Computed values

With r2SCAN with spin–orbit coupling, we obtain for MoCrGaC (space group P-6m2) a μ_orb of Mo (spins ∥ c) of -0.002 μ_B and an orbital magnetic moment of molybdenum with spins along the a axis of 0.004 μ_B.
Calculations on Ti2NbCo3 (space group Imma) with r2SCAN with spin–orbit coupling yield a μ_orb of Nb (spins ∥ c) of -0.011 μ_B and an orbital magnetic moment of niobium with spins along the a axis of -0.010 μ_B.